DFT results

We ran TASK on ZnBe₃Te₄ (C2) and found that its calculated Eg^dir − Eg (TASK) is 0.07 eV.

We ran TASK on ordered Sr₀.₅Ca₀.₅O₂ (C2) and found that its calculated Eg^dir − Eg (TASK) is 0.48 eV.

When olivine Mg₂SiO₄ is calculated with TASK, the calculated Eg^dir − Eg (TASK) is 0.00 eV.

We ran TASK on wolframite InTaO4 (P2/c) and found that its calculated Eg^dir − Eg (TASK) is 0.19 eV.